First-principles data

LuRuB2 in Pnma by DFT-r2SCAN → nearest neighbours (B–B) 1.75 Å, nearest neighbours (Ru–B) 2.22 Å, nearest neighbours (Lu–B) 2.56 Å
BiThNSe2 in P4/nmm by r²SCAN+rVV10 → nearest neighbours (Th–N) 2.35 Å, nearest neighbours (Bi–Se) 2.64 Å
InSiS3 in P-31m by r²SCAN+rVV10 → nearest neighbours (Si–S) 2.14 Å, nearest neighbours (In–S) 2.67 Å
Cs5BaTaP4 in No. 9 by r²SCAN+rVV10 → nearest neighbours (Ta–P) 2.40 Å, nearest neighbours (Ba–P) 3.24 Å, nearest neighbours (Cs–P) 3.41 Å
Cs2TmTe3O12 in No. 166 by DFT-r2SCAN → nearest neighbours (Te–O) 1.86 Å, nearest neighbours (Tm–O) 2.19 Å, nearest neighbours (Cs–O) 3.22 Å
PrOs2B2 in No. 70 by DFT-r2SCAN → nearest neighbours (Os–B) 2.10 Å, nearest neighbours (Pr–B) 2.90 Å
Y3Ir8In in No. 160 by DFT-r2SCAN → nearest neighbours (Ir–Ir) 2.65 Å, nearest neighbours (Y–Ir) 3.05 Å, nearest neighbours (Ir–In) 3.07 Å
NaSr4Sb3O12 in No. 14 by DFT-r2SCAN → nearest neighbours (Sb–O) 1.89 Å, nearest neighbours (Na–O) 2.23 Å, nearest neighbours (Sr–O) 2.52 Å
Ga2ZrI4Br2 in No. 12 by r²SCAN+rVV10 → nearest neighbours (Zr–Br) 2.60 Å, nearest neighbours (Zr–I) 2.87 Å, nearest neighbours (Ga–I) 3.07 Å
C4H12N2S2Zn in No. 15 by r²SCAN+rVV10 → nearest neighbours (N–H) 1.02 Å, nearest neighbours (H–C) 1.09 Å, nearest neighbours (C–S) 1.84 Å, nearest neighbours (N–Zn) 2.05 Å
Pt3TeO8 in P63mc by DFT-r2SCAN → nearest neighbours (Pt–O) 2.01 Å, nearest neighbours (Te–O) 2.14 Å
In4GeS3 in I4/mmm by DFT-r2SCAN → nearest neighbours (In–Ge) 2.77 Å, nearest neighbours (In–S) 2.80 Å
ScZrCoIr in No. 216 by DFT-r2SCAN → nearest neighbours (Sc–Co) 2.79 Å, nearest neighbours (Sc–Ir) 2.79 Å, nearest neighbours (Zr–Co) 2.79 Å
Ba5Ag2AuO in No. 36 by DFT-r2SCAN → nearest neighbours (Ba–O) 2.42 Å, nearest neighbours (Ba–Au) 3.21 Å, nearest neighbours (Ba–Ag) 3.48 Å
HgAuBr4 in No. 15 by r²SCAN+rVV10 → nearest neighbours (Au–Br) 2.56 Å, nearest neighbours (Hg–Br) 2.67 Å
Mg2TiIr5B2 in P4/mbm by DFT-r2SCAN → nearest neighbours (Ir–B) 2.17 Å, nearest neighbours (Ti–Ir) 2.61 Å, nearest neighbours (Mg–B) 2.66 Å
La2Rh2Ir3B4 in No. 69 by DFT-r2SCAN → nearest neighbours (Ir–B) 2.13 Å, nearest neighbours (Rh–B) 2.22 Å, nearest neighbours (La–B) 3.04 Å
AgAu2Zn in Immm by DFT-r2SCAN → nearest neighbours (Au–Zn) 2.66 Å, nearest neighbours (Ag–Zn) 2.83 Å
CaAl2Si6O16 in P1 by DFT-r2SCAN → nearest neighbours (Si–O) 1.57 Å, nearest neighbours (Al–O) 1.68 Å, nearest neighbours (Ca–O) 2.28 Å
Ba5Ru2O10 in No. 20 by DFT-r2SCAN → nearest neighbours (Ru–O) 1.89 Å, nearest neighbours (Ba–O) 2.51 Å
CaLaON in No. 160 by DFT-r2SCAN → nearest neighbours (La–N) 2.45 Å, nearest neighbours (Ca–O) 2.50 Å
Hf2CAs in No. 194 by DFT-r2SCAN → nearest neighbours (Hf–C) 2.34 Å, nearest neighbours (Hf–As) 2.71 Å
CaHf(PO4)2 in No. 62 by DFT-r2SCAN → nearest neighbours (P–O) 1.51 Å, nearest neighbours (Hf–O) 2.03 Å, nearest neighbours (Ca–O) 2.25 Å
EuY2UN4 in No. 11 by DFT-r2SCAN → nearest neighbours (U–N) 2.23 Å, nearest neighbours (Y–N) 2.45 Å, nearest neighbours (Eu–N) 2.47 Å
Ba2YAg3Bi4 in No. 115 by r²SCAN+rVV10 → nearest neighbours (Ag–Bi) 2.84 Å, nearest neighbours (Y–Bi) 3.06 Å, nearest neighbours (Ba–Bi) 3.71 Å
Y5Cu3 in No. 2 by DFT-r2SCAN → nearest neighbours (Cu–Cu) 2.48 Å, nearest neighbours (Y–Cu) 2.76 Å
La5Pd2Al3 in No. 63 by DFT-r2SCAN → nearest neighbours (Pd–Al) 2.53 Å, nearest neighbours (La–Pd) 2.88 Å, nearest neighbours (La–Al) 3.17 Å
Fr2TlAs in No. 38 by r²SCAN+rVV10 → nearest neighbours (Tl–As) 2.79 Å, nearest neighbours (Fr–As) 3.79 Å
CoPd2S2 in No. 72 by DFT-r2SCAN → nearest neighbours (Co–S) 2.20 Å, nearest neighbours (Pd–S) 2.36 Å
Rb3Rh2H9 in No. 194 by DFT-r2SCAN → nearest neighbours (Rh–H) 1.59 Å, nearest neighbours (Rb–H) 2.97 Å
CdSiN2 in No. 122 by DFT-r2SCAN → nearest neighbours (Si–N) 1.75 Å, nearest neighbours (Cd–N) 2.28 Å
Ca5CuO6 in No. 12 by r²SCAN+U → nearest neighbours (Cu–O) 2.07 Å, nearest neighbours (Ca–O) 2.30 Å